Calculated properties

Within r²SCAN+rVV10, La6SnSe5 (space group C2/m) is found to have a reflectivity at 450 nm of 26 %, a reflectivity at 550 nm of 27 %, a reflectivity at 633 nm of 32 % and a reflectivity at 650 nm of 32 %.
Hole carriers in Cd₂Si₂As₃P (space group No. 5) was studied in r²SCAN with spin–orbit coupling, where its Seebeck coefficient at 900 K and a carrier concentration of 1e+18 cm⁻³ equals 668 uV/K, its Seebeck coefficient at 900 K and a carrier concentration of 1e+19 cm⁻³ equals 473 uV/K, its Seebeck coefficient at 900 K and a carrier concentration of 1e+20 cm⁻³ equals 291 uV/K and its Seebeck coefficient at 900 K and a carrier concentration of 1e+21 cm⁻³ equals 144 uV/K.
cubic rhenium(VI) oxide was studied in DFT-PBEsol, where its λe-ph equals 0.201 and its electron mean free path at 300 K equals 26.45 nm.
Within r²SCAN with HSE06 band edges, an Al-site vacancy (VAl) in ordered Ga₀.₇₅Al₀.₂₅N (space group No. 6) is found to have a spectral width of the emission at T = 300 K (e⁻ capture, initial q = -2) of 0.46 eV.
The (11-212) surface of SrZnCr2O8 (space group R-3) (ending in 2 O (out of SrZnCr2O8) over SrZnCr2O6 (out of SrZnCr2O8) and SrZnCr2O8) was studied in DFT-r2SCAN, where its energy of filled surface states above the top of the valence band equals 0.33 eV and its direction-averaged surface stress (tensile positive) equals 0.7 N/m.
Sr₉In₃O₂ (space group No. 164) was studied in DFT-r2SCAN, where its first-step mass gain due to Mg uptake equals 1.9 %.
Within r²SCAN with HSE06 band edges, Mg on the La site (MgLa) in lanthanum orthoarsenate (space group No. 88) (in the growth that favours it most) is found to have a defect formation energy with EF halfway between the VBM and CBM of 1.11 eV.
Within DFT-r2SCAN, TiSnGeO₆ (space group No. 163) is found to have a bulk modulus of 224 GPa.
Within DFT-r2SCAN, Sr2PdSn6 (space group P-3m1) is found to have a calculated density of 6.80 g cm⁻³, an E_hull (compound itself excluded from the hull) of 46 meV/atom, a cohesion energy of 3.51 eV per atom and a N(EF) of 0.37 per eV per atom.
Within r²SCAN+rVV10, C₃₁H₃₄Co₃O₆P₃ (space group No. 1) is found to have a number of electrons in occupied 3p states per P atom of 2.5, a centre of gravity of the occupied P 3p states with respect to the top of the valence band of -4.45 eV, a number of electrons in occupied 2p states per O atom of 4.5 and a centre of gravity of the occupied O 2p states with respect to the top of the valence band of -6.35 eV.
Within DFT-r2SCAN, Ca₂La₂RhPt₂ (space group No. 12) is found to have a Drude plasma frequency of 3.15 eV, an rms Fermi velocity ⟨v_F²⟩^(1/2) of 4.17 ×10⁵ m/s, an interconnect figure of merit ρλ of 22.3 ×10⁻¹⁶ Ω m², a lowest plasma frequency ωp of 2.96 eV, a maximum plasma frequency of 3.47 eV and a product of resistivity and electron mean free path along the most favourable axis of 18.5 ×10⁻¹⁶ Ω m².
Within DFT-r2SCAN, ScPtZn₄ (space group No. 191) is found to have a DOS(EF) of 0.40 per eV per atom.
Zr vacancy in monoclinic ZrO2 (space group P21/c) was studied in DFT-r2SCAN (remark: the host may rearrange around v_Zr(-1); v_Zr can rearrange into a lower defect), where its (-/4-) defect level above the top of the valence band equals 1.25 eV.
Ni₂AlSi₂ (space group No. 164) was studied in DFT-r2SCAN, where its calculated band-gap energy equals 0.0 eV.
rhombohedral bismuth iron oxide (space group No. 161) was studied in DSH, where its calculated band-gap energy equals 4.0 eV.
Fe₃Rh₄Ge (space group No. 123) was studied in DFT-r2SCAN, where its magnetization equals 0.43 T and its spin polarization P at the Fermi energy equals -37 %.
A Cd self-interstitial (Cdᵢ) in ordered Mg₀.₅Cd₀.₅Te (space group No. 115) was studied in DFT-HSE06 (remark: further charges may be stable), where its (2+/+) defect level above the top of the valence band equals 1.67 eV, its (2+/+) defect level below the bottom of the conduction band equals 0.70 eV, its (+/0) defect level above the top of the valence band equals 1.87 eV and its (+/0) defect level below the bottom of the conduction band equals 0.50 eV.
Within r²SCAN with HSE06 band edges, F on the O site (FO) in BaAgP₃O₉ (space group No. 19) (site 4a at 0.12 0.8 0.89, in the growth that favours it most) is found to have a defect formation energy with EF halfway between the VBM and CBM of 1.90 eV.
the CuGaSe₂(110)/CuCl(110) heterointerface was studied in r²SCAN+rVV10 with HSE06 band edges (remark: this method missed its lab check), where its VBM of CuGaSe₂ relative to CuCl equals 0.47 eV and its CBM of CuGaSe₂ relative to CuCl equals -0.53 eV.
Within r²SCAN+rVV10, BiAuO₃ (space group No. 62) is found to have a Pugh ratio (K/G) of 2.21, a longitudinal wave velocity of 3.21 km s⁻¹, a transverse elastic wave velocity vt of 1.71 km s⁻¹, an average elastic wave velocity vm of 1.91 km s⁻¹, a Debye temperature of 233 K and a minimum lattice thermal conductivity κ_min of 0.62 W/m-K.
Cd₂MgSSe₂ (space group No. 156) was studied in r²SCAN+rVV10, where its V/N equals 26 A^3/atom.
Zr(0001) grown on CaP(101̄0) was studied in r²SCAN+rVV10 (remark: this method failed a lab check: work of separation), where its ideal work of separation equals 2.34 J/m^2.
The (0001) surface of Pd2AuSn4 (space group R-3m) (9.2 Å film) was studied in DFT-HSE06, where its D(E) averaged from about 0.2 eV below to about 0.2 eV above EF equals 0.520 states/eV per atom.
SrY3Fe4O12 (space group Pm) was studied in r²SCAN+U, where its average net Bader charge per Sr atom equals 1.60 e, its average net Bader charge per Y atom equals 2.25 e, its average net Bader charge per Fe atom equals 1.90 e and its average net Bader charge per O atom equals -1.33 e.
Pd₅GeSb (space group No. 123) was studied in DFT-r2SCAN, where its nearest-neighbour Pd–Ge distance equals 2.50 Å and its nearest-neighbour Pd–Sb distance equals 2.84 Å.
Within r²SCAN+rVV10, zinc-blende MgSe (space group F-43m) is found to have an average net Bader charge per Mg atom of 1.65 e and an average net Bader charge per Se atom of -1.65 e.
P4/nmm BaHCl(001) on P63/mmc MoSe2(0001) was studied in r²SCAN+rVV10 with HSE06 band edges, where its VBM of BaHCl relative to MoSe₂ equals -0.988 eV and its CBM of BaHCl relative to MoSe₂ equals 2.04 eV.
Within r²SCAN+rVV10 with HSE06 band edges, Cl on the O site (ClO) in C₁₉H₁₃BrO₃S (space group No. 2) (site 2i at 0.25 0.84 0.4, in equilibrium with the phases into which the crystal would decompose) is found to have a defect formation energy with EF halfway between the VBM and CBM of 1.56 eV.
Nb₂VFe (space group No. 123) was studied in DFT-r2SCAN, where its ħω_p (intraband, unscreened) equals 5.87 eV, its minimum Drude plasma frequency over polarization directions equals 5.41 eV, its lowest bulk plasmon energy equals 10.96 eV, its opaque-surface solar absorptance α_sol equals 36 %, its daylight transmission at 10 nm thickness equals 16 % and its width of the hyperbolic frequency range equals 0.00 eV.
the Ba₃W₂O₉(011̄2)/Cu₂GeS₃(010) heterointerface was studied in r²SCAN+rVV10 with HSE06 band edges, where its VBM of Ba₃W₂O₉ relative to Cu₂GeS₃ equals -3.11 eV and its CBM of Ba₃W₂O₉ relative to Cu₂GeS₃ equals 0.59 eV.
Within DFT-r2SCAN, Ti₃CuZn₁₂ (space group No. 123) is found to have a number of electrons in occupied 3d states per Ti atom of 3.5, a barycentre of the filled part of the Ti 3d band referenced to the Fermi energy of -1.27 eV, a number of electrons in occupied 3d states per Cu atom of 9.8, a barycentre of the filled part of the Cu 3d band referenced to the Fermi energy of -3.60 eV, a number of electrons in occupied 3d states per Zn atom of 10 and a barycentre of the filled part of the Zn 3d band referenced to the Fermi energy of -7.46 eV.
ordered Hf₀.₅Ti₀.₅N (space group No. 141) was studied in DFT-r2SCAN, where its intraband plasma frequency Ωp equals 7.3 eV, its Fermi velocity vF (rms) equals 0.76 ×10⁶ m/s, its total DOS at the Fermi level (both spins) equals 0.38 per eV per atom, its electron-phonon coupling parameter λep equals 0.98, its transport electron-phonon coupling constant equals 1.34 and its energy below which phonons contribute 50% of the transport coupling constant λtr equals 21 meV.